Computed values

| compound | symmetry | system | method | remark | result |
|---|---|---|---|---|---|
| magnesium dititanate (MgTi$_{2}$O$_{5}$) | C2/c, No. 15 | - | r²SCAN | - | magnesium phonon band centre 320 cm^-1; titanium phonon band centre 314 cm^-1; oxygen phonon band centre 448 cm^-1 |
| GeO$_{2}$(110) (rutile type) covered by Ru(0001) | - | - | r2SCAN+rVV10 | - | interfacial distance 1.91 Å |
| K$_{6}$Na$_{3}$GaSb$_{4}$ | P6$_{3}$/mmc, No. 194 | sodium-on-gallium antisite defect | r2SCAN+rVV10 with HSE06 band edges | - | number of singly occupied orbitals in the +1 charge state 1; number of singly occupied orbitals in the -1 charge state 1; number of singly occupied orbitals in the -2 charge state 0.00 |
| CaZn$_{3}$O$_{4}$ | Cm, No. 8 | zinc self-interstitial | r2SCAN with HSE06 band edges | further charges may be stable | transition level ε(+/2+) measured from the VBM 2.85 eV; transition level ε(+/2+) measured down from the CBM 0.17 eV; transition level ε(0/+) measured from the VBM 2.98 eV; donor ionization energy (0/+) 0.04 eV |
| amorphous Si$_{22.7}$B$_{18.6}$O$_{29.3}$N$_{29.3}$ | - | - | r2SCAN+rVV10 | a learned potential made the glass; the cells have voids | high-frequency dielectric constant ε$_{∞}$ 2.93; static dielectric constant (electronic + ionic) 5.26 |
| Au3Ge2Bi2 | C2/m | - | r2SCAN+rVV10 | - | spectral width of the indefinite-permittivity range 0.00 eV; mean imaginary part of the interband dielectric function from 800 to 2500 nm 56 |
| ScMnFeSi$_{2}$ | I$\bar{4}$m2, No. 119 | - | r²SCAN | - | bulk modulus K 137 GPa |
| Hg<sub>3</sub>MgSSeTe<sub>2</sub> | Pm, #6 | - | HSEsol | - | calculated smallest direct gap 0.376 eV |
| Rb$_{2}$YCl$_{5}$ | Pnma, No. 62 | - | r2SCAN+rVV10 | - | V$_{zz}$ at the Rb nucleus 2.15 ×10²¹ V/m²; asymmetry parameter η of the Rb EFG tensor 0.92; magnitude of e²qQ/h at the Rb site 6.94 MHz; highest NQR transition frequency for Rb 3.93 MHz; V$_{zz}$ at the Y nucleus -4.50 ×10²¹ V/m²; asymmetry parameter η of the Y EFG tensor 0.09 |
| Ti$_{3}$TaO$_{8}$ | P$\bar{4}$m2, No. 115 | double counting: following, bands: r2scan, kelvin: 600, wavelength: 633 | r2SCAN+DMFT at 600 K with no U on the anions | - | PM-phase bandgap E$_{g}$ in the DMFT calculation of optical spectra 0.0 eV; DMFT-calculated reflectivity R at λ = 633 nm 8 %; α$_{DMFT}$(λ = 633 nm) 5.3 per μm; conductivity spectral weight from 0 to 0.5 eV in DMFT, normalised to its band-theory value 90 %; fraction of incident solar energy absorbed by the flat metal surface in DMFT 79 %; T$_{vis}$ of a 10 nm film from DMFT 92 % |
| Co$_{2}$TcO$_{4}$(OH)$_{3}$ | P2$_{1}$/m, No. 11 | - | r2SCAN+U+rVV10 | - | exfoliation energy 12.6 meV/Å² |
| Rb$_{4}$Pu$_{3}$SbTe$_{8}$ | R$\bar{3}$m, No. 166 | 121Sb Mössbauer spectrum | r2SCAN+rVV10 | - | isomer shift (IS) at the Sb site relative to InSb -7.10 mm/s; eQV_zz(Sb) 1.81 mm/s; V$_{zz}$ at the Sb nucleus -4.14 ×10²¹ V/m²; asymmetry parameter η of the Sb EFG tensor 0.00 |